Task: estimate the r2SCAN+rVV10 result for the (21-30) surface of CdS (P63mc) (ending in half a plane of CdS over CdS).
Answer: outward displacement of the outermost Cd atoms relative to the slab centre -0.62 Å and outward displacement of the outermost S atoms relative to the slab centre 0.08 Å

Q: What does r2SCAN give for the (001) surface of SnRuS (P21/c) (ending in Sn over S)?
A: The outward displacement of the outermost Sn atoms relative to the slab centre is -0.35 Å.

Task: estimate the r2SCAN+U result for the (10-17) surface of ZnMnO3 (R-3) (ending in O over ZnO and Mn).
Answer: outward displacement of the outermost O atoms relative to the slab centre -0.15 Å

Task: estimate the r2SCAN result for a (100) slab of CsCl-type VRu (terminated by a half layer of Ru over V).
Answer: outward displacement of the outermost Ru atoms relative to the slab centre -0.30 Å

Task: estimate the r2SCAN+rVV10 result for the (10-1) surface of TaS4 (C2/c) (ending in S over 2 S and S).
Answer: outward displacement of the outermost S atoms relative to the slab centre 0.07 Å

Q: What does r2SCAN+rVV10 give for the (103) surface of BaMg2Sb2 (I4/mmm) (ending in Mg over Sb)?
A: The outward displacement of the outermost Mg atoms relative to the slab centre is -0.07 Å.

Task: estimate the r2SCAN result for the (010) surface of Cu3SbS4 (Pmn21) (ending in Cu2S2 over S).
Answer: outward displacement of the outermost Cu atoms relative to the slab centre -0.56 Å and outward displacement of the outermost S atoms relative to the slab centre 0.03 Å

Q: What does r2SCAN give for a (100) slab of TiV2O7 (#205) (terminated by O over V)?
A: The outward displacement of the outermost O atoms relative to the slab centre is -0.18 Å.

Q: What does r2SCAN give for a (110) slab of CrB-type YCo (terminated by Y over Co)?
A: The outward displacement of the outermost Y atoms relative to the slab centre is -0.19 Å.

Q: What does r2SCAN give for the (001) surface of TiCuIn (Cmcm) (ending in TiCuIn over TiCuIn)?
A: The outward displacement of the outermost Ti atoms relative to the slab centre is -0.11 Å, the outward displacement of the outermost Cu atoms relative to the slab centre is -0.11 Å and the outward displacement of the outermost In atoms relative to the slab centre is 0.16 Å.

Task: estimate the r2SCAN+rVV10 result for a (210) slab of ordered AlSb0.75As0.25 (#215) (terminated by a half layer of SbAs over Al).
Answer: outward displacement of the outermost Sb atoms relative to the slab centre 0.07 Å and outward displacement of the outermost As atoms relative to the slab centre -0.12 Å

Task: estimate the r2SCAN result for a (100) slab of MgAlO(PO4) (#14) (terminated by Mg over O).
Answer: outward displacement of the outermost Mg atoms relative to the slab centre -1.43 Å

Task: estimate the r2SCAN result for the (100) surface of Heusler ScCu2In (Fm-3m) (ending in half a plane of Cu over ScIn).
Answer: outward displacement of the outermost Cu atoms relative to the slab centre -0.22 Å

Task: estimate the r2SCAN result for a (112) slab of Sr2Zn4InGe3 (#115) (terminated by Ge over Zn).
Answer: outward displacement of the outermost Ge atoms relative to the slab centre 0.09 Å

Task: estimate the r2SCAN result for a (101) slab of scheelite-type LiScF4 (terminated by F over Li).
Answer: outward displacement of the outermost F atoms relative to the slab centre -0.07 Å

Q: What does r2SCAN give for a (10-11) slab of ilmenite-type CdGeO3 (terminated by O over Ge)?
A: The outward displacement of the outermost O atoms relative to the slab centre is 0.15 Å.

Task: estimate the r2SCAN+rVV10 result for a (10-11) slab of Bi8Se3 (#166) (terminated by Bi over Bi and Se).
Answer: outward displacement of the outermost Bi atoms relative to the slab centre 0.07 Å

Task: estimate the r2SCAN result for a (100) slab of Mn3Ge5 (#118) (terminated by Ge (out of 3 Ge) over Ge, Ge, 2 Ge (out of 3 Ge), 6 Mn and 3 Ge).
Answer: outward displacement of the outermost Ge atoms relative to the slab centre 0.14 Å

Q: What does r2SCAN give for the (10-1) surface of Nb2NiP (P21/m) (ending in Ni over Nb)?
A: The outward displacement of the outermost Ni atoms relative to the slab centre is -0.05 Å.

Q: What does r2SCAN give for a (100) slab of VGa (#123) (terminated by a half layer of V over Ga)?
A: The outward displacement of the outermost V atoms relative to the slab centre is -0.39 Å.

Task: estimate the r2SCAN+rVV10 result for a (221) slab of B2 PbTe (terminated by a half layer of Pb over Te).
Answer: outward displacement of the outermost Pb atoms relative to the slab centre -0.03 Å

Q: What does r2SCAN+rVV10 give for a (01-1) slab of Ti2Se9 (#2) (terminated by 3 Se over Se)?
A: The outward displacement of the outermost Se atoms relative to the slab centre is 0.03 Å.

Task: estimate the r2SCAN+rVV10 result for a (001) slab of KDy(C2O4)(SO4)·H2O (#14) (terminated by O over 2 H (out of DyH2), O, S, 2 O, O, Dy (out of DyH2) and O).
Answer: outward displacement of the outermost O atoms relative to the slab centre -0.33 Å

Task: estimate the r2SCAN result for the (010) surface of BaSn2O3 (C2/c) (ending in 2 Sn over 2 O).
Answer: outward displacement of the outermost Sn atoms relative to the slab centre 0.21 Å